DFT results

- Sn5Ga3Cu3Ir8Ta8(10-17) (space group R3m): DFT (r2SCAN) (remark: may be polar) surface energy 2.1 J/m2
- C3H7NNiO7 (space group P2_12_12_1): r²SCAN+U+rVV10 electrons per atom (filled shells, N 2p) 3.6, band centre from the valence band top (filled shells, N 2p) -8.25 eV, electrons per atom (filled shells, H 1s) 0.6, band centre from the valence band top (filled shells, H 1s) -6.65 eV, electrons per atom (filled shells, Ni 3d) 8.2, band centre from the valence band top (filled shells, Ni 3d) -2.06 eV
- Ca4As2ClI (space group R-3m): DFT (r2SCAN) calculated band gap 1.8 eV
- Rb3YCl6 (space group R-3): DFT-PBEsol bulk modulus 14 GPa